Computed values

IrCo$_{4}$ (space group No. 87)
functional: PBEsol+DMFT
coefficient of the T-linear term in the electronic heat capacity: 54.65 mJ/(mol K²)

VRuP (space group No. 11)
functional: DFT (r2SCAN)
formation energy relative to the convex hull: 40 meV per atom
cohesive energy E$_{c}$: 5.54 eV/atom
electronic DOS g(E$_{F}$): 0.43 per eV per atom
bare linear specific-heat coefficient γ$_{b}$: 3.06 mJ/(mol K²)
ρ: 7.64 g/cm^3

pyrite-type RhSe$_{2}$
functional: DFT (r2SCAN)
formation energy relative to the convex hull: 62 meV per atom
cohesive energy E$_{c}$: 3.95 eV/atom
electronic DOS g(E$_{F}$): 0.74 per eV per atom
bare linear specific-heat coefficient γ$_{b}$: 5.28 mJ/(mol K²)
ρ: 7.83 g/cm^3
experiment: density = 8.03 g/cm³ (pyrite, powder, experimental density)

RhCuZn$_{2}$ (space group No. 123)
functional: DFT (r2SCAN)
formation energy relative to the convex hull: 0.0 meV per atom
cohesive energy E$_{c}$: 3.43 eV/atom
electronic DOS g(E$_{F}$): 0.20 per eV per atom
bare linear specific-heat coefficient γ$_{b}$: 1.84 mJ/(mol K²)
ρ: 9.58 g/cm^3

Pt$_{8}$NiPd (space group No. 83), (001) in-plane biaxial strain of +0.8%
functional: PBEsol+DMFT
coefficient of the T-linear term in the electronic heat capacity: 47.04 mJ/(mol K²)

GaAl$_{5}$N$_{5}$Sb (space group No. 146)
functional: DFT (r2SCAN)
lowest zone-centre optic mode frequency (negative when imaginary): 116.0 cm-1
direction-averaged CLTE at 300 K: 4.387 ppm/K
macroscopic Grüneisen parameter at 300 K: 0.838
constant-pressure heat capacity (Cp) at 300 K: 215.8 J/(mol K)
entropy at 298.15 K: 189.0 J/(mol K)

Sc$_{8}$AsSe$_{4}$S$_{3}$ (space group No. 166)
functional: DFT (r2SCAN)
formation energy relative to the convex hull: 36 meV per atom
cohesive energy E$_{c}$: 5.30 eV/atom
electronic DOS g(E$_{F}$): 0.50 per eV per atom
bare linear specific-heat coefficient γ$_{b}$: 19.0 mJ/(mol K²)
ρ: 4.53 g/cm^3

MoPd$_{14}$Cu (space group No. 123)
functional: DFT (r2SCAN)
formation energy relative to the convex hull: 17 meV per atom
cohesive energy E$_{c}$: 4.23 eV/atom
electronic DOS g(E$_{F}$): 0.96 per eV per atom
bare linear specific-heat coefficient γ$_{b}$: 36.2 mJ/(mol K²)
ρ: 11.63 g/cm^3

CsEuS$_{2}$ (space group No. 166)
functional: r2SCAN+rVV10
formation energy relative to the convex hull: 30 meV per atom
cohesive energy E$_{c}$: 4.19 eV/atom
electronic DOS g(E$_{F}$): 0.66 per eV per atom
bare linear specific-heat coefficient γ$_{b}$: 6.20 mJ/(mol K²)
ρ: 4.78 g/cm^3

Pd5SnBi (space group P4/mmm)
functional: DFT (r2SCAN)
formation energy relative to the convex hull: 34 meV per atom
cohesive energy E$_{c}$: 4.09 eV/atom
electronic DOS g(E$_{F}$): 0.30 per eV per atom
bare linear specific-heat coefficient γ$_{b}$: 4.90 mJ/(mol K²)
ρ: 11.33 g/cm^3
energy of formation including the spin-orbit interaction: -0.340 eV/atom

Mg$_{2}$SnF$_{6}$ (space group No. 162)
functional: DFT (r2SCAN)
constant-volume heat capacity at 50 K: 41.4 J/(mol K)
constant-volume heat capacity at 100 K: 94.5 J/(mol K)
constant-volume heat capacity at 200 K: 162.9 J/(mol K)
constant-volume heat capacity at 298 K: 191.7 J/(mol K)
constant-volume heat capacity at 600 K: 215.1 J/(mol K)
constant-volume heat capacity at 1000 K: 221.4 J/(mol K)

CaAg$_{3}$Au (space group No. 107)
functional: DFT (r2SCAN)
formation energy relative to the convex hull: 79 meV per atom
cohesive energy E$_{c}$: 3.09 eV/atom
electronic DOS g(E$_{F}$): 0.39 per eV per atom
bare linear specific-heat coefficient γ$_{b}$: 4.65 mJ/(mol K²)
ρ: 8.67 g/cm^3
energy of formation including the spin-orbit interaction: -0.271 eV/atom

Al$_{2}$Si$_{2}$O$_{7}$ (space group No. 15)
functional: DFT (r2SCAN)
lattice vibrational entropy at 50 K: 3 J/(mol K)
lattice vibrational entropy at 100 K: 21 J/(mol K)
lattice vibrational entropy at 200 K: 75 J/(mol K)
lattice vibrational entropy at 298 K: 132 J/(mol K)
lattice vibrational entropy at 600 K: 273 J/(mol K)
lattice vibrational entropy at 1000 K: 399 J/(mol K)
experiment: Al2Si2O7 (metakaolinite): standard entropy = 32.8 cal/(mol K) (298 K)

Ni$_{5}$Al (space group No. 65), uniaxial [001] strain of -3%
functional: PBEsol+DMFT
coefficient of the T-linear term in the electronic heat capacity: 46.014 mJ/(mol K²)

CaCrO4 (space group I41/amd)
functional: DFT (r2SCAN)
lattice vibrational entropy at 50 K: 7.8 J/(mol K)
lattice vibrational entropy at 100 K: 31.2 J/(mol K)
lattice vibrational entropy at 200 K: 80.4 J/(mol K)
lattice vibrational entropy at 298 K: 120.0 J/(mol K)
lattice vibrational entropy at 600 K: 206.4 J/(mol K)
lattice vibrational entropy at 1000 K: 277.8 J/(mol K)
experiment: standard entropy = 134 J/(mol K) (single crystal, 298 K)

In3PAs2 (space group Imm2)
functional: PET-OMAD-S (machine-learned potential)
lowest zone-centre optic mode frequency (negative when imaginary): 52.46 cm-1
direction-averaged CLTE at 300 K: 5.324 ppm/K
macroscopic Grüneisen parameter at 300 K: 0.637
constant-pressure heat capacity (Cp) at 300 K: 140.94 J/(mol K)
entropy at 298.15 K: 221.46 J/(mol K)

UTl2Rb3S6 (space group C2/m)
functional: r2SCAN+rVV10
formation energy relative to the convex hull: 60 meV per atom
cohesive energy E$_{c}$: 3.78 eV/atom
electronic DOS g(E$_{F}$): 0.24 per eV per atom
bare linear specific-heat coefficient γ$_{b}$: 6.8 mJ/(mol K²)
ρ: 5.28 g/cm^3
energy of formation including the spin-orbit interaction: -1.131 eV/atom

AgAu$_{6}$Bi (space group No. 123)
functional: DFT (r2SCAN)
formation energy relative to the convex hull: 73 meV per atom
cohesive energy E$_{c}$: 3.17 eV/atom
electronic DOS g(E$_{F}$): 0.30 per eV per atom
bare linear specific-heat coefficient γ$_{b}$: 5.68 mJ/(mol K²)
ρ: 16.41 g/cm^3
energy of formation including the spin-orbit interaction: 0.080 eV/atom

HfNbAu (space group P4/nmm)
functional: DFT (r2SCAN)
formation energy relative to the convex hull: 9 meV per atom
cohesive energy E$_{c}$: 5.79 eV/atom
electronic DOS g(E$_{F}$): 0.76 per eV per atom
bare linear specific-heat coefficient γ$_{b}$: 5.40 mJ/(mol K²)
ρ: 13.74 g/cm^3
energy of formation including the spin-orbit interaction: -0.397 eV/atom

Ti$_{2}$PtGe$_{2}$ (space group No. 12)
functional: DFT (r2SCAN)
formation energy relative to the convex hull: 177 meV per atom
cohesive energy E$_{c}$: 5.23 eV/atom
electronic DOS g(E$_{F}$): 0.54 per eV per atom
bare linear specific-heat coefficient γ$_{b}$: 6.30 mJ/(mol K²)
ρ: 8.94 g/cm^3
energy of formation including the spin-orbit interaction: -0.668 eV/atom

Ca$_{2}$VO$_{3}$(AsO$_{4}$) (space group No. 8)
functional: DFT (r2SCAN)
constant-volume heat capacity at 50 K: 35 J/(mol K)
constant-volume heat capacity at 100 K: 92 J/(mol K)
constant-volume heat capacity at 200 K: 166 J/(mol K)
constant-volume heat capacity at 298 K: 204 J/(mol K)
constant-volume heat capacity at 600 K: 249 J/(mol K)
constant-volume heat capacity at 1000 K: 264 J/(mol K)

GaF$_{3}$ (space group No. 167)
functional: DFT-PBEsol
direction-averaged CLTE at 300 K: 20.34 ppm/K
CTE perpendicular to c at 300 K: 29.41 ppm/K
linear expansion coefficient α$_{∥c}$ at 300 K: 2.199 ppm/K
macroscopic Grüneisen parameter at 300 K: 0.684
constant-pressure heat capacity (Cp) at 300 K: 83.16 J/(mol K)
entropy at 298.15 K: 87.20 J/(mol K)
experiment: heat capacity = 88.8 J/(mol K), standard entropy = 96 J/(mol K) (298.15 K)

GeAsTeSe glass (atomic ratio Ge:As:Te:Se = 23:18:18:41)
functional: r2SCAN+rVV10
remark: a learned potential made the glass
phonon contribution to the entropy at 300 K: 5.03 k_B per atom
zero-point vibrational energy: 26.0 meV per atom

MgZn5 (space group P6/mmm)
functional: DFT (r2SCAN)
formation energy relative to the convex hull: 58 meV per atom
cohesive energy E$_{c}$: 1.54 eV/atom
electronic DOS g(E$_{F}$): 0.30 per eV per atom
bare linear specific-heat coefficient γ$_{b}$: 4.26 mJ/(mol K²)
ρ: 6.12 g/cm^3